Computed values

potassium chromium sulfide KCr5S8 (C2/m), T = 600 K
functional: r²SCAN
frequency at 50% cumulative lattice thermal conductivity for 100 nm grains: 121 cm^-1
frequency at 90% cumulative lattice thermal conductivity for 100 nm grains: 222 cm^-1

CeKSiS4 (P2_1), T = 300 K
functional: r²SCAN+rVV10
frequency at 50% cumulative lattice thermal conductivity for 100 nm grains: 38 cm^-1
frequency at 90% cumulative lattice thermal conductivity for 100 nm grains: 183 cm^-1

T2-Al2MgC2, T = 600 K
functional: r²SCAN
frequency at 50% cumulative lattice thermal conductivity for 100 nm grains: 191 cm^-1
frequency at 90% cumulative lattice thermal conductivity for 100 nm grains: 458 cm^-1

potassium lithium aluminum hydride K2LiAlH6 (R-3m), T = 300 K
functional: r²SCAN
frequency at 50% cumulative lattice thermal conductivity for 100 nm grains: 71 cm^-1
frequency at 90% cumulative lattice thermal conductivity for 100 nm grains: 136 cm^-1

ZnLi2SiO4 (P2_1/c), T = 300 K
functional: r²SCAN
frequency at 50% cumulative lattice thermal conductivity for 100 nm grains: 81 cm^-1
frequency at 90% cumulative lattice thermal conductivity for 100 nm grains: 189 cm^-1

YSbF8 (P2_1/m), T = 300 K
functional: r²SCAN
frequency at 50% cumulative lattice thermal conductivity for 100 nm grains: 51 cm^-1
frequency at 90% cumulative lattice thermal conductivity for 100 nm grains: 362 cm^-1

barium strontium manganese oxide BaSrMnO4 (I4mm), T = 600 K
functional: r²SCAN+U
frequency at 50% cumulative lattice thermal conductivity for 100 nm grains: 84 cm^-1
frequency at 90% cumulative lattice thermal conductivity for 100 nm grains: 349 cm^-1

cesium lutetium tungsten oxide CsLuW2O8 (P2/c), T = 300 K
functional: r²SCAN
frequency at 50% cumulative lattice thermal conductivity for 100 nm grains: 62 cm^-1
frequency at 90% cumulative lattice thermal conductivity for 100 nm grains: 306 cm^-1

TaCu3Se2S2 (Cmm2), T = 300 K
functional: r²SCAN
frequency at 50% cumulative lattice thermal conductivity for 100 nm grains: 49 cm^-1
frequency at 90% cumulative lattice thermal conductivity for 100 nm grains: 73 cm^-1

SrIn2Se4 (Cccm), at 300 K
functional: r²SCAN+rVV10
frequency at 50% cumulative lattice thermal conductivity for 100 nm grains: 41 cm^-1
frequency at 90% cumulative lattice thermal conductivity for 100 nm grains: 102 cm^-1

zinc gallium aluminum sulfide ZnGaAlS4 (I-4), T = 300 K
functional: r²SCAN
frequency at 50% cumulative lattice thermal conductivity for 100 nm grains: 65 cm^-1
frequency at 90% cumulative lattice thermal conductivity for 100 nm grains: 113 cm^-1

silver cobalt chromium sulfide Ag2CoCr2S6 (C2/m), T = 600 K
functional: r²SCAN
frequency at 50% cumulative lattice thermal conductivity for 100 nm grains: 90 cm^-1
frequency at 90% cumulative lattice thermal conductivity for 100 nm grains: 178 cm^-1

silver scandium indium oxide Ag2ScInO4 (P-3m1), T = 300 K
functional: r²SCAN
frequency at 50% cumulative lattice thermal conductivity for 100 nm grains: 113 cm^-1
frequency at 90% cumulative lattice thermal conductivity for 100 nm grains: 276 cm^-1

magnesium zinc oxide Mg3ZnO4 (R-3m), T = 600 K
functional: r²SCAN
frequency at 50% cumulative lattice thermal conductivity for 100 nm grains: 236 cm^-1
frequency at 90% cumulative lattice thermal conductivity for 100 nm grains: 439 cm^-1

mercury zinc telluride Hg2ZnTe3 (Cc), T = 300 K
functional: r²SCAN+rVV10
frequency at 50% cumulative lattice thermal conductivity for 100 nm grains: 23 cm^-1
frequency at 90% cumulative lattice thermal conductivity for 100 nm grains: 72 cm^-1

Lu15ScO24 (C2), at 300 K
functional: r²SCAN
frequency at 50% cumulative lattice thermal conductivity for 100 nm grains: 63 cm^-1
frequency at 90% cumulative lattice thermal conductivity for 100 nm grains: 131 cm^-1

lithium palladium fluoride Li2PdF6 (P4_2/mnm), T = 300 K
functional: r²SCAN
frequency at 50% cumulative lattice thermal conductivity for 100 nm grains: 76 cm^-1
frequency at 90% cumulative lattice thermal conductivity for 100 nm grains: 217 cm^-1

barium gadolinium oxide BaGd2O4 (Fd-3m), T = 300 K
functional: r²SCAN
frequency at 50% cumulative lattice thermal conductivity for 100 nm grains: 55 cm^-1
frequency at 90% cumulative lattice thermal conductivity for 100 nm grains: 141 cm^-1

Ca3Ba3As4P2 (P-62m), T = 300 K
functional: r²SCAN+rVV10
frequency at 50% cumulative lattice thermal conductivity for 100 nm grains: 46 cm^-1
frequency at 90% cumulative lattice thermal conductivity for 100 nm grains: 107 cm^-1

arsenopyrite-type RhP2 (P21/c), at 600 K
functional: r²SCAN
frequency at 50% cumulative lattice thermal conductivity for 100 nm grains: 124 cm^-1
frequency at 90% cumulative lattice thermal conductivity for 100 nm grains: 225 cm^-1

copper niobium oxide CuNb2O6 (P-1), T = 300 K
functional: r²SCAN
frequency at 50% cumulative lattice thermal conductivity for 100 nm grains: 99 cm^-1
frequency at 90% cumulative lattice thermal conductivity for 100 nm grains: 328 cm^-1

orthorhombic Mn2GdO5, T = 600 K
functional: r²SCAN+U
frequency at 50% cumulative lattice thermal conductivity for 100 nm grains: 78 cm^-1
frequency at 90% cumulative lattice thermal conductivity for 100 nm grains: 294 cm^-1

magnesium cobalt chromium oxide MgCoCr4O8 (I-4m2), T = 300 K
functional: r²SCAN+U
frequency at 50% cumulative lattice thermal conductivity for 100 nm grains: 123 cm^-1
frequency at 90% cumulative lattice thermal conductivity for 100 nm grains: 275 cm^-1

GaAlO2 (R-3m), at 600 K
functional: r²SCAN
remark: These force constants put the top of the spectrum at 736 cm⁻¹, where frozen waves give 822, so the fit is doubtful
frequency at 50% cumulative lattice thermal conductivity for 100 nm grains: 268 cm^-1
frequency at 90% cumulative lattice thermal conductivity for 100 nm grains: 515 cm^-1